r²SCAN+rVV10 gives monoclinic CuHgUI$_6$ [C2] an energy above hull of 96 meV/atom, a cohesive energy of 2.79 eV/atom, a states at Fermi level of 0.17 per eV per atom, an unenhanced Sommerfeld coefficient of 3.51 mJ/(mol K²), a density of 6.22 g/cm³ and a formation energy with spin-orbit coupling of -0.593 eV/atom.
DFT-r2SCAN gives hexagonal AgCuGa$_2$O$_4$ [P-6m2] an isochoric heat capacity (50 K) of 29.6 J/(mol K), an isochoric heat capacity (100 K) of 68.8 J/(mol K), an isochoric heat capacity (200 K) of 124.8 J/(mol K), an isochoric heat capacity (298 K) of 156.0 J/(mol K), an isochoric heat capacity (600 K) of 186.4 J/(mol K) and an isochoric heat capacity (1000 K) of 194.4 J/(mol K).